DFT results

N3YZn3 (space group P63/mmc, No. 194) by r²SCAN → conduction-band density-of-states effective mass 0.17 mₑ, N_C (300 K) 1.7e+18 per cm³, spacing of the two lowest CBs 0.98 eV, m_h* 0.87 mₑ, DOS effective mass m*_DOS (holes) 1.6 mₑ, VB effective density of states at room temperature 5.1e+19 per cm³